DFT results

With HSE06, we obtain for InGaB2P4 (Amm2, #38) a calculated band gap of 0.75 eV.
With r2SCAN+rVV10, we obtain for Na3MnSn3Se8 (R-3m, #166) a sizes of spin moments (with spin-orbit coupling, Mn) of 4.23 μB.
Calculations on Ba2ZnF6 (P-3m1, #164) with r2SCAN yield a volume of 14.5 Å³/atom.
With r2SCAN, we obtain for Zr6O11 (Pmm2, #25) (remark: signs depend on the cell's orientation) an ions' part of the Pockels coefficient (r51) of 9.24 pm/V, an ions' part of the Pockels coefficient (r42) of 7.39 pm/V, an ions' part of the Pockels coefficient (r23) of -0.17 pm/V, an ions' part of the Pockels coefficient (r13) of -0.53 pm/V and an ions' part of the Pockels coefficient (r33) of -1.27 pm/V.